Simulation summary

Q: What does rSCAN give for Bi2RuScO6 in R3 (remark: another spin order may be lower)?
A: The total magnetic moment per formula unit is 1.0 μB.

Task: estimate the DFT-r2SCAN result for Na2ZnSiTe4 in I-4.
Answer: total magnetic moment per formula unit 0.00 μB

Q: What does r2SCAN+rVV10 give for Zr2SnO6 in P21/c?
A: The total magnetic moment per formula unit is 0.00 μB.

Task: estimate the r2SCAN+U result for NiVO(PO4) in C2/c.
Answer: total magnetic moment per formula unit 4.0 μB

Q: What does DFT-r2SCAN give for Na2NbSbO6 in R3?
A: The total magnetic moment per formula unit is 0.00 μB.

Q: What does r2SCANh give for MgGa(CN2)2(OH) in P1?
A: The total magnetic moment per formula unit is 0.00 μB.

Task: estimate the DFT (LDA) result for Mn2FeB2 in P4/mbm.
Answer: total magnetic moment per formula unit 3.84 μB

Q: What does DFT-HSE06 give for Na2CoSnO4 in C2/m (remark: another spin order may be lower)?
A: The total magnetic moment per formula unit is 3.00 μB.

Q: What does r2SCAN+rVV10 give for Os4Te3Se5 in Pm?
A: The total magnetic moment per formula unit is 0.00 μB.

Task: estimate the DFT-r2SCAN result for ReCoAlSi in F-43m.
Answer: total magnetic moment per formula unit 0.00 μB

Q: What does r2SCAN+rVV10 give for InSe in Pnnm?
A: The total magnetic moment per formula unit is 0.00 μB.

Q: What does DFT-HSE06 give for LuHfO3F in P21?
A: The total magnetic moment per formula unit is 0.00 μB.

Q: What does DFT-r2SCAN give for Ba6In4Pb in P4/mmm?
A: The total magnetic moment per formula unit is 0.00 μB.

Q: What does DFT-r2SCAN give for Pt4ZnAlSi in P4/mmm?
A: The total magnetic moment per formula unit is 0.00 μB.

Q: What does DFT-r2SCAN give for Gd7YNb8O32 in C2 (remark: the magnetic order is undecided)?
A: The total magnetic moment per formula unit is 7.00 μB.

Task: estimate the DFT-r2SCAN result for ScTc in Pmma.
Answer: total magnetic moment per formula unit 0.00 μB